crystal & space group & case & functional & remark & result \\
\hline
Nb1 Sn6 V2 & C222, orthorhombic & - & PET-OMat-S (machine-learned potential) & without LO-TO splitting & highest optical phonon frequency at Γ 204 cm^-1 \\
Ag1 Al5 Co2 Ni2 & P2/m, monoclinic & at 2 GPa & r2SCAN & - & lattice parameter a 6.504 Å; b-axis length 2.802 Å; c-axis lattice parameter 6.715 Å; density ρ 6.491 g/cm³; mean distance to the closest neighbouring atom 2.467 Å; shortest Al–neighbor distance in the first coordination shell 2.422 Å \\
Br2 Pb1 Y2 & R-3m, rhombohedral & - & r2SCAN+rVV10 & - & Br NQCC (absolute value) 35.9 MHz; highest zero-field quadrupole resonance frequency of the Br nuclei 18.0 MHz \\
Ba3 Ir1 La1 O6 & R-3c, rhombohedral & - & r2SCAN & - & Fröhlich α (electrons) 3.56; polaron binding energy for electrons 158 meV; hole Fröhlich coupling constant 4.85; h⁺ polaron binding energy 225 meV; hole polaron effective mass 12 mₑ; averaged LO-phonon energy ELO 43 meV \\
Bi1 In1 Ti4 & Cmmm, orthorhombic & - & r2SCAN & - & imaginary part of the dielectric constant due to interband transitions at 0.5 eV 35; imaginary part of the dielectric constant due to interband transitions at 0.75 eV 35; imaginary part of the dielectric constant due to interband transitions at 1 eV 39; imaginary part of the dielectric constant due to interband transitions at 1.25 eV 39; imaginary part of the dielectric constant due to interband transitions at 1.5 eV 27; imaginary part of the dielectric constant due to interband transitions at 2 eV 21 \\
BaZrO3 & R-3 & on the lattice of SrZrO3 & PBEsol & - & incompressibility 127 GPa \\
Y3Cu2 & Cmmm & - & r2SCAN & - & NN Cu–Cu separation 2.59 Å; nearest-neighbour Y–Cu distance 2.84 Å \\
Ba3 P1 & Cmcm, orthorhombic & - & r2SCAN+rVV10 & - & nearest-neighbour Ba–P distance 3.29 Å \\
NiSi(010)/Si(001) interface with Sb substituted for Si & - & 1.69×10¹⁴ per cm² & HSE06 & an idealized interface; the same calculation in r2SCAN failed its lab check & electron injection barrier at the contact 0.43 eV; Schottky barrier height to p-type material, φBp 0.72 eV \\
C1 In1 Nb1 Ti1 & P-6m2, hexagonal & - & r2SCAN & - & N_3d(EF) of Ti in states/(eV·Ti atom) 0.64; N_4d(EF) of Nb in states/(eV·Nb atom) 0.54; N_5s(EF) of In in states/(eV·In atom) 0.010; N_5p(EF) of In in states/(eV·In atom) 0.11; N_2p(EF) of C in states/(eV·C atom) 0.029 \\
Ni1 Rh2 Ti1 & P4/mmm, tetragonal & - & r2SCAN & - & modulus of rigidity (G) 119 GPa; elastic modulus 305 GPa; Poisson's ratio 0.28; density ρ 9.87 g/cm³; bulk modulus (K) 230 GPa; elastic anisotropy (universal index) 0.55 \\
Bi3 Mn1 O6 & Cmc2₁, orthorhombic & - & r2SCAN+U & - & Curie point temperature 15 K; molecular-field ordering temperature 30 K; Curie–Weiss temperature 30 K; magnon bandwidth 7.2 meV; spin-wave exchange stiffness D 9.6 meV Å²; exchange stiffness A 0.10 pJ/m \\